Within HSE06 + spin-orbit coupling, holes in Bi2GeO5 (space group Cmc21) is found to have a Seebeck coefficient S at T = 900 K and doping concentration 1e+18 cm⁻³ of 807 μV K⁻¹, a Seebeck coefficient S at T = 900 K and doping concentration 1e+19 cm⁻³ of 609 μV K⁻¹, a Seebeck coefficient S at T = 900 K and doping concentration 1e+20 cm⁻³ of 411 μV K⁻¹ and a Seebeck coefficient S at T = 900 K and doping concentration 1e+21 cm⁻³ of 220 μV K⁻¹.
Holes in La2OTe2 (space group Ibam) was studied in r2SCAN + spin-orbit coupling (remark: The undoped crystal's own electrons and holes change the coefficient by 10 μV/K or more up to 10¹⁸ per cm³ at 600 K and up to 10¹⁹ at 900 K, and the second set's often at heavier doping and lower temperature too. Those values, of which some even have their sign reversed, hang on the gap, and on giving electrons and holes the same relaxation time. r2SCAN usually makes a gap too narrow. HSE06 gives these bands a gap of 0.59 eV), where its Seebeck coefficient S at T = 900 K and doping concentration 1e+18 cm⁻³ equals -15 μV K⁻¹, its Seebeck coefficient S at T = 900 K and doping concentration 1e+19 cm⁻³ equals 229 μV K⁻¹, its Seebeck coefficient S at T = 900 K and doping concentration 1e+20 cm⁻³ equals 193 μV K⁻¹ and its Seebeck coefficient S at T = 900 K and doping concentration 1e+21 cm⁻³ equals 80 μV K⁻¹.
P-type transport in Bi6TeO12 (space group R-3, no. 148) was studied in r2SCAN + spin-orbit coupling, where its Seebeck coefficient S at T = 900 K and doping concentration 1e+18 cm⁻³ equals 787 μV K⁻¹, its Seebeck coefficient S at T = 900 K and doping concentration 1e+19 cm⁻³ equals 588 μV K⁻¹, its Seebeck coefficient S at T = 900 K and doping concentration 1e+20 cm⁻³ equals 390 μV K⁻¹ and its Seebeck coefficient S at T = 900 K and doping concentration 1e+21 cm⁻³ equals 195 μV K⁻¹.
P-type transport in Ba2YAg5S6 (space group C2/m, no. 12) was studied in HSE06 + spin-orbit coupling, where its Seebeck coefficient S at T = 900 K and doping concentration 1e+18 cm⁻³ equals 672 μV K⁻¹, its Seebeck coefficient S at T = 900 K and doping concentration 1e+19 cm⁻³ equals 475 μV K⁻¹, its Seebeck coefficient S at T = 900 K and doping concentration 1e+20 cm⁻³ equals 283 μV K⁻¹ and its Seebeck coefficient S at T = 900 K and doping concentration 1e+21 cm⁻³ equals 132 μV K⁻¹.
Within r2SCAN + spin-orbit coupling, n-type carriers in ZnBe3O4 (space group I-42m, no. 121) is found to have a Seebeck coefficient S at T = 900 K and doping concentration 1e+18 cm⁻³ of -534 μV K⁻¹, a Seebeck coefficient S at T = 900 K and doping concentration 1e+19 cm⁻³ of -338 μV K⁻¹ and a Seebeck coefficient S at T = 900 K and doping concentration 1e+20 cm⁻³ of -156 μV K⁻¹.
N-type carriers in BaSn3O4 (space group P-62c, no. 190) was studied in r2SCAN + spin-orbit coupling, where its Seebeck coefficient S at T = 900 K and doping concentration 1e+18 cm⁻³ equals -694 μV K⁻¹, its Seebeck coefficient S at T = 900 K and doping concentration 1e+19 cm⁻³ equals -497 μV K⁻¹, its Seebeck coefficient S at T = 900 K and doping concentration 1e+20 cm⁻³ equals -309 μV K⁻¹ and its Seebeck coefficient S at T = 900 K and doping concentration 1e+21 cm⁻³ equals -148 μV K⁻¹.
N-type carriers in BaMg3TiN4 (space group Cm, no. 8) was studied in HSE06 + spin-orbit coupling, where its Seebeck coefficient S at T = 900 K and doping concentration 1e+18 cm⁻³ equals -774 μV K⁻¹, its Seebeck coefficient S at T = 900 K and doping concentration 1e+19 cm⁻³ equals -576 μV K⁻¹, its Seebeck coefficient S at T = 900 K and doping concentration 1e+20 cm⁻³ equals -379 μV K⁻¹ and its Seebeck coefficient S at T = 900 K and doping concentration 1e+21 cm⁻³ equals -190 μV K⁻¹.
Within HSE06 + spin-orbit coupling, electrons in KSe3 (space group C2) is found to have a Seebeck coefficient S at T = 900 K and doping concentration 1e+18 cm⁻³ of -661 μV K⁻¹, a Seebeck coefficient S at T = 900 K and doping concentration 1e+19 cm⁻³ of -483 μV K⁻¹, a Seebeck coefficient S at T = 900 K and doping concentration 1e+20 cm⁻³ of -291 μV K⁻¹ and a Seebeck coefficient S at T = 900 K and doping concentration 1e+21 cm⁻³ of -114 μV K⁻¹.
Holes in Ag2GeS3 (space group Imm2) was studied in r2SCAN + spin-orbit coupling (remark: The undoped crystal's own electrons and holes change the coefficient by 10 μV/K or more up to 10¹⁹ per cm³ at 300 K, up to 10²⁰ at 600 K and up to 10²⁰ at 900 K, and the second set's often at heavier doping and lower temperature too. Those values, of which some even have their sign reversed, hang on the gap, and on giving electrons and holes the same relaxation time. r2SCAN usually makes a gap too narrow. HSE06 gives these bands a gap of 0.80 eV), where its Seebeck coefficient S at T = 900 K and doping concentration 1e+18 cm⁻³ equals -108 μV K⁻¹, its Seebeck coefficient S at T = 900 K and doping concentration 1e+19 cm⁻³ equals -74 μV K⁻¹, its Seebeck coefficient S at T = 900 K and doping concentration 1e+20 cm⁻³ equals 177 μV K⁻¹ and its Seebeck coefficient S at T = 900 K and doping concentration 1e+21 cm⁻³ equals 97 μV K⁻¹.
Within HSE06 + spin-orbit coupling, p-type transport in AgP3O8 (space group C2/m, no. 12) (remark: The holes are so heavy that they may hop rather than move in bands, which the calculation assumes) is found to have a Seebeck coefficient S at T = 900 K and doping concentration 1e+18 cm⁻³ of 844 μV K⁻¹, a Seebeck coefficient S at T = 900 K and doping concentration 1e+19 cm⁻³ of 645 μV K⁻¹, a Seebeck coefficient S at T = 900 K and doping concentration 1e+20 cm⁻³ of 446 μV K⁻¹ and a Seebeck coefficient S at T = 900 K and doping concentration 1e+21 cm⁻³ of 244 μV K⁻¹.
Within HSE06 + spin-orbit coupling, electrons in NaBeAs (space group P63/mmc) is found to have a Seebeck coefficient S at T = 900 K and doping concentration 1e+18 cm⁻³ of -744 μV K⁻¹, a Seebeck coefficient S at T = 900 K and doping concentration 1e+19 cm⁻³ of -546 μV K⁻¹, a Seebeck coefficient S at T = 900 K and doping concentration 1e+20 cm⁻³ of -350 μV K⁻¹ and a Seebeck coefficient S at T = 900 K and doping concentration 1e+21 cm⁻³ of -167 μV K⁻¹.
P-type transport in Li4TiO4 (space group Cmcm, no. 63) was studied in HSE06 + spin-orbit coupling, where its Seebeck coefficient S at T = 900 K and doping concentration 1e+18 cm⁻³ equals 884 μV K⁻¹, its Seebeck coefficient S at T = 900 K and doping concentration 1e+19 cm⁻³ equals 685 μV K⁻¹, its Seebeck coefficient S at T = 900 K and doping concentration 1e+20 cm⁻³ equals 487 μV K⁻¹ and its Seebeck coefficient S at T = 900 K and doping concentration 1e+21 cm⁻³ equals 290 μV K⁻¹.
Holes in LiSr3TaO6 (space group R-3c) was studied in r2SCAN + spin-orbit coupling, where its Seebeck coefficient S at T = 900 K and doping concentration 1e+18 cm⁻³ equals 850 μV K⁻¹, its Seebeck coefficient S at T = 900 K and doping concentration 1e+19 cm⁻³ equals 652 μV K⁻¹, its Seebeck coefficient S at T = 900 K and doping concentration 1e+20 cm⁻³ equals 453 μV K⁻¹ and its Seebeck coefficient S at T = 900 K and doping concentration 1e+21 cm⁻³ equals 257 μV K⁻¹.
Within r2SCAN + spin-orbit coupling, holes in Ag3NbS4 (space group P-43m) is found to have a Seebeck coefficient S at T = 900 K and doping concentration 1e+18 cm⁻³ of 739 μV K⁻¹, a Seebeck coefficient S at T = 900 K and doping concentration 1e+19 cm⁻³ of 540 μV K⁻¹, a Seebeck coefficient S at T = 900 K and doping concentration 1e+20 cm⁻³ of 344 μV K⁻¹ and a Seebeck coefficient S at T = 900 K and doping concentration 1e+21 cm⁻³ of 158 μV K⁻¹.
P-type transport in ScInSe2 (space group R-3m, no. 166) was studied in HSE06 + spin-orbit coupling, where its Seebeck coefficient S at T = 900 K and doping concentration 1e+18 cm⁻³ equals 160 μV K⁻¹, its Seebeck coefficient S at T = 900 K and doping concentration 1e+19 cm⁻³ equals 224 μV K⁻¹ and its Seebeck coefficient S at T = 900 K and doping concentration 1e+20 cm⁻³ equals 103 μV K⁻¹.
Within r2SCAN + spin-orbit coupling, n-type carriers in LaPdP (space group P63/mmc, no. 194) (remark: The undoped crystal's own electrons and holes change the coefficient by 10 μV/K or more up to 10²¹ per cm³ at 300 K, up to 10²¹ at 600 K and up to 10²¹ at 900 K, and the second set's often at heavier doping and lower temperature too. Those values hang on the overlap, and on giving electrons and holes the same relaxation time. r2SCAN can close a real gap. HSE06 gives these bands no gap) is found to have a Seebeck coefficient S at T = 900 K and doping concentration 1e+19 cm⁻³ of -7 μV K⁻¹ and a Seebeck coefficient S at T = 900 K and doping concentration 1e+21 cm⁻³ of -28 μV K⁻¹.
P-type transport in SrZn2Sb2 (space group P-3m1, no. 164) was studied in r2SCAN + spin-orbit coupling (remark: The undoped crystal's own electrons and holes change the coefficient by 10 μV/K or more up to 10²⁰ per cm³ at 300 K, up to 10²⁰ at 600 K and up to 10²⁰ at 900 K, and the second set's often at heavier doping and lower temperature too. Those values, of which some even have their sign reversed, hang on the overlap, and on giving electrons and holes the same relaxation time. r2SCAN can close a real gap. HSE06 gives these bands a gap of 0.13 eV), where its Seebeck coefficient S at T = 900 K and doping concentration 1e+18 cm⁻³ equals -43 μV K⁻¹, its Seebeck coefficient S at T = 900 K and doping concentration 1e+19 cm⁻³ equals -35 μV K⁻¹, its Seebeck coefficient S at T = 900 K and doping concentration 1e+20 cm⁻³ equals 43 μV K⁻¹ and its Seebeck coefficient S at T = 900 K and doping concentration 1e+21 cm⁻³ equals 55 μV K⁻¹.
Within r2SCAN + spin-orbit coupling, n-type carriers in BaSrMgAsP (space group Cmc21, no. 36) is found to have a Seebeck coefficient S at T = 900 K and doping concentration 1e+18 cm⁻³ of -558 μV K⁻¹, a Seebeck coefficient S at T = 900 K and doping concentration 1e+19 cm⁻³ of -362 μV K⁻¹, a Seebeck coefficient S at T = 900 K and doping concentration 1e+20 cm⁻³ of -181 μV K⁻¹ and a Seebeck coefficient S at T = 900 K and doping concentration 1e+21 cm⁻³ of -87 μV K⁻¹.
N-type carriers in ordered W0.5Mo0.5Se2 (space group P-6m2, no. 187) was studied in HSE06 + spin-orbit coupling, where its Seebeck coefficient S at T = 900 K and doping concentration 1e+18 cm⁻³ equals -709 μV K⁻¹, its Seebeck coefficient S at T = 900 K and doping concentration 1e+19 cm⁻³ equals -518 μV K⁻¹, its Seebeck coefficient S at T = 900 K and doping concentration 1e+20 cm⁻³ equals -324 μV K⁻¹ and its Seebeck coefficient S at T = 900 K and doping concentration 1e+21 cm⁻³ equals -148 μV K⁻¹.
N-type carriers in ordered Hg0.5Cd0.5Te (space group I-42d, no. 122) was studied in r2SCAN + spin-orbit coupling (remark: The undoped crystal's own electrons and holes change the coefficient by 10 μV/K or more up to 10¹⁸ per cm³ at 600 K and up to 10¹⁸ at 900 K, and the second set's often at heavier doping and lower temperature too. Those values hang on the gap, and on giving electrons and holes the same relaxation time. r2SCAN usually makes a gap too narrow. HSE06 gives these bands a gap of 0.48 eV), where its Seebeck coefficient S at T = 900 K and doping concentration 1e+18 cm⁻³ equals -98 μV K⁻¹ and its Seebeck coefficient S at T = 900 K and doping concentration 1e+19 cm⁻³ equals -106 μV K⁻¹.
P-type transport in H-type La2Si2O7 was studied in r2SCAN + spin-orbit coupling (remark: The holes are so heavy that they may hop rather than move in bands, which the calculation assumes), where its Seebeck coefficient S at T = 900 K and doping concentration 1e+18 cm⁻³ equals 790 μV K⁻¹, its Seebeck coefficient S at T = 900 K and doping concentration 1e+19 cm⁻³ equals 591 μV K⁻¹, its Seebeck coefficient S at T = 900 K and doping concentration 1e+20 cm⁻³ equals 393 μV K⁻¹ and its Seebeck coefficient S at T = 900 K and doping concentration 1e+21 cm⁻³ equals 195 μV K⁻¹.
Within HSE06 + spin-orbit coupling, n-type carriers in OsPS (space group P21/c, no. 14) is found to have a Seebeck coefficient S at T = 900 K and doping concentration 1e+18 cm⁻³ of -736 μV K⁻¹, a Seebeck coefficient S at T = 900 K and doping concentration 1e+19 cm⁻³ of -539 μV K⁻¹, a Seebeck coefficient S at T = 900 K and doping concentration 1e+20 cm⁻³ of -344 μV K⁻¹ and a Seebeck coefficient S at T = 900 K and doping concentration 1e+21 cm⁻³ of -170 μV K⁻¹.
Within r2SCAN + spin-orbit coupling, n-type carriers in Y2Ti2O7 (space group C2/m, no. 12) (remark: The electrons are so heavy that they may hop rather than move in bands, which the calculation assumes) is found to have a Seebeck coefficient S at T = 900 K and doping concentration 1e+18 cm⁻³ of -879 μV K⁻¹, a Seebeck coefficient S at T = 900 K and doping concentration 1e+19 cm⁻³ of -681 μV K⁻¹, a Seebeck coefficient S at T = 900 K and doping concentration 1e+20 cm⁻³ of -482 μV K⁻¹ and a Seebeck coefficient S at T = 900 K and doping concentration 1e+21 cm⁻³ of -282 μV K⁻¹.
N-type carriers in LaMgAuP2 (space group P3m1, no. 156) was studied in r2SCAN + spin-orbit coupling (remark: The undoped crystal's own electrons and holes change the coefficient by 10 μV/K or more up to 10¹⁸ per cm³ at 600 K and up to 10¹⁹ at 900 K, and the second set's often at heavier doping and lower temperature too. Those values hang on the gap, and on giving electrons and holes the same relaxation time. r2SCAN usually makes a gap too narrow. HSE06 gives these bands a gap of 0.81 eV), where its Seebeck coefficient S at T = 900 K and doping concentration 1e+18 cm⁻³ equals -50 μV K⁻¹, its Seebeck coefficient S at T = 900 K and doping concentration 1e+19 cm⁻³ equals -348 μV K⁻¹, its Seebeck coefficient S at T = 900 K and doping concentration 1e+20 cm⁻³ equals -296 μV K⁻¹ and its Seebeck coefficient S at T = 900 K and doping concentration 1e+21 cm⁻³ equals -129 μV K⁻¹.
P-type transport in LuWO4Cl (space group P-1, no. 2) was studied in r2SCAN + spin-orbit coupling, where its Seebeck coefficient S at T = 900 K and doping concentration 1e+18 cm⁻³ equals 772 μV K⁻¹, its Seebeck coefficient S at T = 900 K and doping concentration 1e+19 cm⁻³ equals 573 μV K⁻¹, its Seebeck coefficient S at T = 900 K and doping concentration 1e+20 cm⁻³ equals 375 μV K⁻¹ and its Seebeck coefficient S at T = 900 K and doping concentration 1e+21 cm⁻³ equals 172 μV K⁻¹.
N-type carriers in CuGaCOCl4 (space group P-1, no. 2) was studied in r2SCAN + spin-orbit coupling, where its Seebeck coefficient S at T = 900 K and doping concentration 1e+18 cm⁻³ equals -757 μV K⁻¹, its Seebeck coefficient S at T = 900 K and doping concentration 1e+19 cm⁻³ equals -558 μV K⁻¹, its Seebeck coefficient S at T = 900 K and doping concentration 1e+20 cm⁻³ equals -360 μV K⁻¹ and its Seebeck coefficient S at T = 900 K and doping concentration 1e+21 cm⁻³ equals -163 μV K⁻¹.
Holes in BeAlSiO4(OH) (space group P21/c) was studied in HSE06 + spin-orbit coupling, where its Seebeck coefficient S at T = 900 K and doping concentration 1e+18 cm⁻³ equals 810 μV K⁻¹, its Seebeck coefficient S at T = 900 K and doping concentration 1e+19 cm⁻³ equals 612 μV K⁻¹, its Seebeck coefficient S at T = 900 K and doping concentration 1e+20 cm⁻³ equals 413 μV K⁻¹ and its Seebeck coefficient S at T = 900 K and doping concentration 1e+21 cm⁻³ equals 214 μV K⁻¹.
Within r2SCAN + spin-orbit coupling, p-type transport in HoBi2O4Br (space group P4/mmm, no. 123) is found to have a Seebeck coefficient S at T = 900 K and doping concentration 1e+18 cm⁻³ of 748 μV K⁻¹, a Seebeck coefficient S at T = 900 K and doping concentration 1e+19 cm⁻³ of 550 μV K⁻¹, a Seebeck coefficient S at T = 900 K and doping concentration 1e+20 cm⁻³ of 354 μV K⁻¹ and a Seebeck coefficient S at T = 900 K and doping concentration 1e+21 cm⁻³ of 171 μV K⁻¹.
Within HSE06 + spin-orbit coupling, p-type transport in Ba3HfSn2O9 (space group P-3m1, no. 164) is found to have a Seebeck coefficient S at T = 900 K and doping concentration 1e+18 cm⁻³ of 836 μV K⁻¹, a Seebeck coefficient S at T = 900 K and doping concentration 1e+19 cm⁻³ of 638 μV K⁻¹, a Seebeck coefficient S at T = 900 K and doping concentration 1e+20 cm⁻³ of 440 μV K⁻¹ and a Seebeck coefficient S at T = 900 K and doping concentration 1e+21 cm⁻³ of 243 μV K⁻¹.
P-type transport in Li3LaBi2 (space group P-3m1, no. 164) was studied in r2SCAN + spin-orbit coupling (remark: The undoped crystal's own electrons and holes change the coefficient by 10 μV/K or more up to 10¹⁹ per cm³ at 300 K, up to 10²⁰ at 600 K and up to 10²⁰ at 900 K, and the second set's often at heavier doping and lower temperature too. Those values, of which some even have their sign reversed, hang on the overlap, and on giving electrons and holes the same relaxation time. r2SCAN can close a real gap. HSE06 gives these bands no gap), where its Seebeck coefficient S at T = 900 K and doping concentration 1e+18 cm⁻³ equals -5 μV K⁻¹, its Seebeck coefficient S at T = 900 K and doping concentration 1e+19 cm⁻³ equals 4 μV K⁻¹, its Seebeck coefficient S at T = 900 K and doping concentration 1e+20 cm⁻³ equals 80 μV K⁻¹ and its Seebeck coefficient S at T = 900 K and doping concentration 1e+21 cm⁻³ equals 81 μV K⁻¹.
N-type carriers in PtIn6Ga2O8 (space group Fm-3m, no. 225) was studied in r2SCAN + spin-orbit coupling (remark: The undoped crystal's own electrons and holes change the coefficient by 10 μV/K or more up to 10¹⁸ per cm³ at 900 K, and the second set's often at heavier doping and lower temperature too. Those values hang on the gap, and on giving electrons and holes the same relaxation time. r2SCAN usually makes a gap too narrow. HSE06 gives these bands a gap of 1.47 eV), where its Seebeck coefficient S at T = 900 K and doping concentration 1e+18 cm⁻³ equals -366 μV K⁻¹, its Seebeck coefficient S at T = 900 K and doping concentration 1e+19 cm⁻³ equals -205 μV K⁻¹ and its Seebeck coefficient S at T = 900 K and doping concentration 1e+20 cm⁻³ equals -76 μV K⁻¹.
N-type carriers in Ba3NF3 (space group P21/m, no. 11) was studied in r2SCAN + spin-orbit coupling, where its Seebeck coefficient S at T = 900 K and doping concentration 1e+18 cm⁻³ equals -635 μV K⁻¹, its Seebeck coefficient S at T = 900 K and doping concentration 1e+19 cm⁻³ equals -438 μV K⁻¹, its Seebeck coefficient S at T = 900 K and doping concentration 1e+20 cm⁻³ equals -243 μV K⁻¹ and its Seebeck coefficient S at T = 900 K and doping concentration 1e+21 cm⁻³ equals -93 μV K⁻¹.